{"compound": "In₃Ir₂Ag", "space_group": "#123", "method": "LDA", "lowest optical phonon at the zone centre (negative if imaginary) [cm⁻¹]": 46.71}